Calculated properties

orthorhombic BeHg2ZnTe4 (beryllium mercury zinc telluride) [Pmm2] was studied in MACE-MPA-0 (machine-learned potential), where its unit cell volume equals 249.9 Å³ and its number of formula units Z equals 1.